alpha-WC (-3% uniaxial strain along [11-20]) was studied in DFT (r2SCAN), where its theoretical energy gap equals 0.00 eV. When unstrained WC (P-6m2) is measured, the band gap is 0 eV (a metal, no gap).

CaAl4Si2O11 [Cc] was studied in DFT (r2SCAN), where its theoretical energy gap equals 6.33 eV.